Computed values

At the r²SCAN level, rhombohedral Mn₆Fe₇ (R3̄m) shows a ΔH_f of 0.04 eV per atom.
At the r²SCAN level, orthorhombic GeRu₂O₅ (Pmn2₁) shows a ΔH_f of -1.27 eV per atom.
At the r2SCAN+rVV10 level, monoclinic Cs₃PCl₆ (P2₁/c) shows a ΔH_f of -1.68 eV per atom.
According to r2SCAN+rVV10, Sn2WO4 (P21/c) has a ΔH_f of -1.72 eV per atom.
According to r2SCAN+D3(BJ), tetragonal Ag₃Cu₄ (I4/mmm) (remark: doubtful: it includes the strain energy of another functional's geometry) has a ΔH_f of 0.06 eV per atom.
According to r²SCAN, monoclinic protonated hexatitanate (C2/m) has a ΔH_f of -2.96 eV per atom.
According to r²SCAN, orthorhombic PdPtCuIn (Pmmm) has a ΔH_f of -0.43 eV per atom.
As measured, OsSi2 (Cmce) has a formation enthalpy of -24.6 kcal/mol (298 K). At the SevenNet-l3i5 (machine-learned potential) level, tetragonal osmium disilicide (P4/mmm) shows a ΔH_f of -0.29 eV per atom.